DFT results

compound, symmetry, case, theory, remark, result
K₂O₂Zn, Ibam, -, "a calculation of effective masses (r²SCAN on HSE06's structure, without spin-orbit coupling)", -, average hole effective mass (r2SCAN) 5.38 m0; DOS effective mass of electrons m_de 0.39 m0; effective electron mass m_n* in the direction of lowest mass 0.35 m0; effective electron mass m_n* in the direction of largest mass 0.45 m0; interband spacing to the next-higher band at the electron band edge 3.50 eV; valence-band DOS effective mass 7.82 m0
Hg2NiPdS4, P-1, -, r²SCAN+rVV10, -, ρ 7.16 g/cm3; E_hull (compound itself excluded from the hull) 45 meV atom⁻¹; cohesive energy 3.22 eV atom⁻¹
BeC₂K₂O₆, C2, -, r2SCAN meta-GGA, -, ρ 2.24 g/cm3; E_hull (compound itself excluded from the hull) 5 meV atom⁻¹; cohesive energy 5.44 eV atom⁻¹
L12 GeNi₃, -, -, r2SCAN meta-GGA, -, average electron speed at the Fermi level 1.678 10⁵ m/s; ħω_p (directional average) 1.907 eV; ρ_0λ averaged over transport directions 23.81 10⁻¹⁶ Ω m²
K4(SO4)Te, P3m1, -, r²SCAN+rVV10, -, ρ 2.92 g/cm3; E_hull (compound itself excluded from the hull) 33 meV atom⁻¹; cohesive energy 3.86 eV atom⁻¹
CsKMn3Al2O9, Cmcm, -, r²SCAN+U, the magnetic order is undecided, net spin moment 0.00 Bohr magnetons per atom
ClI₂Ir, C2/m, -, r²SCAN+rVV10, -, formation enthalpy -0.37 eV atom⁻¹
Ir₂LaSi₂, I4/mmm, -, DFT (PBEsol), -, "e-ph-limited resistivity at 300 K, minimised over current direction 12.94 μΩ·cm; resistivity anisotropy ρ_max/ρ_min 2.59; ρ(300 K) for 8 nm × 8 nm wire 20.7 μΩ·cm"
BeBiLi, Pnma, -, r²SCAN+rVV10, -, ρ 6.57 g/cm3; E_hull (compound itself excluded from the hull) 206 meV atom⁻¹; cohesive energy 2.76 eV atom⁻¹
Cl₄NbOTl, C2, -, r²SCAN+rVV10, or more, effective electron mass m_n* in the direction of largest mass 50 m0
ordered In₀.₅Al₀.₅SnO₃, R3, "+1% equibiaxial strain in (0001), other strain components zero", DFT-LDA, -, calculated electronic band gap 1.04 eV
AsNiSe (001), P2₁3, t_film = 5.9 Å, DFT (PBE), -, electronic DOS in a window of about ±0.2 eV centered on the Fermi energy 0.801 states/eV per atom